{"formula": "BaSrLa2Se6", "sg": "Cm", "xc": "r2SCAN meta-GGA", "cell volume V [Å³]": 736.0, "number of formula units Z": 2, "volume per atom [Å³]": 36.80}